r²SCAN+U gives O6 Sr2 V1 Zr1 [P-1] a vibrational free energy at 50 K of 58 meV/atom, a vibrational free energy at 100 K of 56 meV/atom, a vibrational free energy at 200 K of 45 meV/atom, a vibrational free energy at 298 K of 26 meV/atom, a vibrational free energy at 600 K of -71 meV/atom and a vibrational free energy at 1000 K of -255 meV/atom.
r2SCAN meta-GGA gives Nb4NiGe [P4/mcc] an ε″ (interband, 0.5 eV) of 72, an ε″ (interband, 0.75 eV) of 50, an ε″ (interband, 1 eV) of 48, an ε″ (interband, 1.25 eV) of 42, an ε″ (interband, 1.5 eV) of 38 and an ε″ (interband, 2 eV) of 29.
r2SCAN meta-GGA predicts that Al2 Sn1 Sr6 [Immm] has an atomic volume of 39.3 Å³/atom.
r2SCAN meta-GGA predicts that Ga1 Ge3 Sr4 [Pmm2] has a plasma frequency of 2.22 eV, a root mean square (RMS) electron velocity on the Fermi surface of 4.63 ×10⁵ m/s, a ρ·λ of 49.7 ×10⁻¹⁶ Ω m², a ħω_p,min of 0.49 eV, a maximum plasma energy ħω_p of 2.95 eV and a ρλ product along the best axis of 28.4 ×10⁻¹⁶ Ω m².
r²SCAN+rVV10 gives Fr6Po2O [P-3m1] an avg. Bader charge (Fr) of 0.71 e, an avg. Bader charge (Po) of -1.39 e and an avg. Bader charge (O) of -1.48 e.
r2SCAN meta-GGA gives Cu1 Mn1 P2 Sr1 [I-4m2] (remark: not the ground state; doubtful; without LO-TO splitting) a top zone-centre optical mode of 310 cm⁻¹.
r2SCAN meta-GGA gives K3Cu(CN)4 [R3c] an electric field gradient Vzz at K of 1.36 ×10²¹ V/m², a potassium electric field gradient (EFG) asymmetry parameter of 0.82, an absolute value of the nuclear quadrupole coupling constant of potassium of 1.98 MHz, a highest K NQR frequency of 1.10 MHz, an electric field gradient Vzz at Cu of 0.48 ×10²¹ V/m² and a copper electric field gradient (EFG) asymmetry parameter of 0.00.
r²SCAN+rVV10, against HSE06's band edges gives interstitial Cl in MgCd4Se5 [I-4] a position of the defect's donor level below E_CBM of 0.83 eV, an acceptor ionization energy of 1.10 eV and a deepest defect level measured from the nearest band edge of 0.83 eV.
r²SCAN+rVV10 predicts that Pm-3m Rb3AuO(110) on Fm-3m Cs2TeCl6(110) has an ideal work of separation of 0.42 J/m^2 and a shortest interatomic distance across the interface of 3.13 Å.
r2SCAN meta-GGA predicts that the Ba1 Pd2 Si2(0 0 1) surface [Cmcm] (terminated by half a layer of Ba over Si) has an average surface stress (fxx + fyy)/2 (positive in tension) of -0.1 N/m.
r²SCAN+DMFT at 600 K with a fixed double counting gives K2 Se8 Ti5 [P2/m] (double counting: fixed, bands: r2scan, kelvin: 600) a percentage of magnetic-ion-derived states at the poorer edge of the DMFT gap Eg, reported as 0 if Eg is zero or set by a wide band of 0.00 %.
MACE-MPA-0 (machine-learned potential) predicts that Ge1 N1 O2 Sc1 [Imma] has an atomic volume of 10.3 Å³/atom.